First-principles data

We ran r²SCAN with HSE06 band edges on Zn on Ta's site in B-Ta2O5 in C2/c (in the growth that favours it most) (remark: further charges may be stable) and found that its ΔE$_f$(q = +2) with the Fermi energy at the VBM is 2.11 eV, its ΔE$_f$(q = +1) with the Fermi energy at the VBM is 3.40 eV, its ΔE$_f$(q = 0) with the Fermi energy at the VBM is 4.95 eV, its ΔE$_f$(q = -1) with the Fermi energy at the VBM is 6.79 eV and its ΔE$_f$(q = -3) with the Fermi energy at the VBM is 9.35 eV.